compound; symmetry; functional; volume-normalized absorption cross section of a small nanosphere in water (400–700 nm) [μm²/μm³]; volume-normalized absorption cross section of a small nanosphere in water (700–1350 nm) [μm²/μm³]
MnCo2Ru; P4/mmm; r²SCAN; 7.8; 2.6
intermetallic CaSc2Ga9; #123; r²SCAN; 9.7; 2.9
intermetallic HfNbMn; #107; r²SCAN; 8.4; 4.3
intermetallic La3Ir2Ga9; #71; r²SCAN; 13; 4.0